CsAsCl₄ in No. 57 by hybrid DFT (HSE06) => computed E_gap 4.17 eV
Hg₄SnSe₂Te₃ in No. 160 by DFT (PBEsol) => computed E_gap 0.00 eV
La₃BiO₆ in No. 11 by hybrid DFT (HSE06) => computed E_gap 3.93 eV
Pt2GeSi in Pmc21, (010) surface, 12.0 Å film by hybrid DFT (HSE06) => computed E_gap 0.00 eV
AgBiO2 in Pca21 by HSE06+D3 => computed E_gap 2.13 eV
strontium molybdate in No. 63 by DFT (r2SCAN) => computed E_gap 4.38 eV
Ca₂Au in No. 64 by v2-sregTM => computed E_gap 0.00 eV
Sr2Al3Ge in R-3m, on the lattice of Sr2Al3Sn by DFT (r2SCAN) => computed E_gap 0.00 eV